formula, symmetry, method, remark, result
K2AgAu, Cmcm, r2SCAN+rVV10, -, unit cell volume (16 atoms) 467.2 Å³
BaPb2Sc4O9, R-3m, mBEEF, -, unit cell volume (hexagonal axes) 692.9 Å³; number of formula units Z 3; volume per atom 14.44 Å³
HfTi, Pm-3m, DFT-PBE, -, unit cell volume 39.46 Å³; number of formula units Z 1; volume per atom 19.73 Å³
H3OCl, R3m, HSE06+D3, doubtful: two programs disagree under rVV10, unit cell volume (hexagonal axes) 174.5 Å³; number of atoms in the cell 15; volume per atom 11.63 Å³
Lu2PtO2, I4/mmm, WC, -, unit cell volume (10 atoms) 156.8 Å³; volume per atom 15.68 Å³
Pd4As, P-421c, PET-OMat-S (machine-learned potential), -, unit cell volume (Z = 2) 158.8 Å³
PbSn3Se4, Cmmm, SG4, -, unit cell volume (16 atoms) 424.0 Å³
BeCd4Se2Te3, Cm, SevenNet-l3i5 (machine-learned potential), -, unit cell volume 615.4 Å³; number of atoms in the cell 20
Ag2PdAu9, C2/m, MACE-MPA-0 (machine-learned potential), -, unit cell volume 426.5 Å³; number of formula units Z 2
bismuth nickelate (BiNiO3), R-3c, DFT-PBEsol, -, "unit cell volume (hexagonal axes, 30 atoms) 325.8 Å³"
Hf3TaSb4, R3, HISS, -, "unit cell volume (hexagonal axes, Z = 3) 506.6 Å³; volume per atom 21.11 Å³"
Au2CuSn, R3m, PET-OMAD-S (machine-learned potential), -, unit cell volume (hexagonal axes) 221.1 Å³; number of formula units Z 3
SnSi4, R3m, GFN1-xTB (tight binding), -, unit cell volume (hexagonal axes) 711.0 Å³; number of formula units Z 6; volume per atom 23.70 Å³
Ag2Zn2TeO6, C2/m, DFT-HSE06, -, unit cell volume (22 atoms) 311.5 Å³; volume per atom 14.16 Å³
LiLuPtSn, F-43m, r2SCAN+rVV10, -, unit cell volume 285.1 Å³; number of formula units Z 4
NaAlGe, P4/nmm, DFT-PBEsol, -, unit cell volume 126.4 Å³; number of formula units Z 2